Simulation summary

Calculations on a sheet of Bi2Se2Te (space group R3m) (3 layers) with HSE06+D3 yield a cleavage energy of 0.3 J m⁻².